BaSrAl4O8 (P-31m) by r²SCAN -> energy separation between the two highest valence bands 0.00 eV
K2CuBr5 (I4mm) by r²SCAN+rVV10 -> energy separation between the two highest valence bands 0.03 eV
C10H9ClO2 (P-1, No. 2) by r²SCAN+rVV10 -> energy separation between the two highest valence bands 0.15 eV
C3H2Cl3N3 (P21/c) by r²SCAN+rVV10 -> energy separation between the two highest valence bands 0.00 eV
BaLaAgS3 (Pnma) by r²SCAN+rVV10 -> energy separation between the two highest valence bands 0.08 eV
Fr2NbSCl5 (I4mm) by r²SCAN+rVV10 -> energy separation between the two highest valence bands 0.00 eV
ScPbNaCl6 (P-31c, No. 163) by r²SCAN+rVV10 -> energy separation between the two highest valence bands 0.00 eV
C16H15NOS (Cc, No. 9) by r²SCAN+rVV10 -> energy separation between the two highest valence bands 0.00 eV